Computed values

CrRhO4 (space group Cmmm, #65)
functional: r²SCAN+U
ε′(633 nm): 3.4
Im(ε) at 633 nm: 3.9

Rh5AuIn4 (space group P4/mmm)
functional: DFT (r2SCAN)
ε′(633 nm): -0.96
Im(ε) at 633 nm: 18

FeRhPd (space group I4mm, #107)
functional: DFT (r2SCAN)
ε′(633 nm): -12
Im(ε) at 633 nm: 27

LaY3Ag4 (space group P4/mmm, #123)
functional: DFT (r2SCAN)
ε′(633 nm): -4.1
Im(ε) at 633 nm: 8.3